Calculated properties

With MACE-MPA-0+D3(BJ) (machine-learned potential), we obtain for Sn4GeS4Se6 (P3m1) (+3.6% uniaxial strain along [0001]) a strain energy of 2.973 meV per atom and a σ (uniaxial, tension positive) of 1.111 GPa.
Calculations on Na2H2P2O7·6H2O (C2/c) with r²SCAN+rVV10 yield a calculated smallest direct gap of 6.02 eV.
Calculations on IrFeNbMg (F-43m, no. 216) with r²SCAN+SOC yield a Fe orbital moment for magnetization along the c axis of 0.077 Bohr magnetons, an Ir orbital moment for magnetization along the c axis of 0.035 Bohr magnetons, a Fe orbital moment for magnetization along the a axis of 0.065 Bohr magnetons and an Ir orbital moment for magnetization along the a axis of 0.021 Bohr magnetons.
Calculations on K2NiF4-type MgK2F4 with r²SCAN+rVV10 yield a B_0 of 57 GPa.
Calculations on CoTl3Na3O8 (R-3m, no. 166) with r2SCAN yield a hole effective mass in the ab plane of 2.1 m_0.
With r²SCAN+rVV10 with HSE06 band edges, we obtain for a 3C-Ag(110) contact on cubic CaO(100), coincidence cell 2 (remark: this method failed a lab check: a barrier's change between two metals on one substrate) an electron barrier height of 2.89 eV and a hole barrier height of 2.42 eV.
With PBEsol, we obtain for ZnAgGaTe3 (Cm) a modulus of rigidity (Hill average) of 19.41 GPa, a VRH Young's modulus of 51.42 GPa, a polycrystalline Poisson's ratio ν (Hill average) of 0.324, a polycrystalline P-wave velocity of 3.550 km s⁻¹, a S-wave velocity of the polycrystalline material of 1.810 km s⁻¹ and a Debye temperature from elastic wave velocities of 196.0 K.
With r2SCAN, we obtain for Zn4Au5 (P6_3/mcm, no. 193) an abs. cross section per particle volume (small sphere in water, 400–700 nm) of 17 μm²/μm³ and an abs. cross section per particle volume (small sphere in water, 700–1350 nm) of 2.1 μm²/μm³.
Calculations on RbN2H6Se (C2/c, no. 15) with r²SCAN+rVV10 yield a closest interlayer contact distance of 2.16 Å.
With HSE06, we obtain for Na3Ho2ErS6 (C2/m) (remark: 4f levels left out) a calculated smallest direct gap of 3.64 eV.
With HSE06, we obtain for Au2LaGe2 (I4/mmm, no. 139) a mean atomic volume of 21 A^3/atom.
Calculations on IrTi3Zr2 (P6_3/mmc, no. 194) with r2SCAN yield a number of 4d electrons per zirconium atom in filled states of 3.2, a normalized first moment of the occupied Zr 4d projected density of states about E_F of -1.22 eV, a number of 3d electrons per titanium atom in filled states of 2.9, a normalized first moment of the occupied Ti 3d projected density of states about E_F of -1.36 eV, a number of 5d electrons per iridium atom in filled states of 8.0 and a normalized first moment of the occupied Ir 5d projected density of states about E_F of -3.43 eV.
With PET-OMat-S (machine-learned potential), we obtain for SnIn2ZnSb4 (I-42m, no. 121) a heat of formation of -0.1 eV/atom.
With r2SCAN, we obtain for Ir5MoTa4 (P4/mmm, no. 123) an unscreened free-carrier plasma energy ħω_p of 7.19 eV, a minimum principal-axis bare plasma energy ħω_p,min of 6.34 eV, a position of the lowest plasmon resonance of 14.39 eV, a solar absorptance at zero transmittance of 38 %, a light transmittance τ_v of a 10 nm layer of 17 % and a spectral width of the hyperbolic regime of 0.00 eV.
Calculations on Fe2Ti3VP6O24 (P1, no. 1) with HSE06 yield a calculated smallest direct gap of 1.58 eV.
Calculations on orthorhombic BaAu2P4(111) on a tetragonal AgInS2(103) substrate with r²SCAN+rVV10 yield a work per unit area to separate the interface into two free surfaces of 1.24 J/m^2, a minimum interfacial distance of 2.15 Å and an interfacial dipole of -1.89 eV.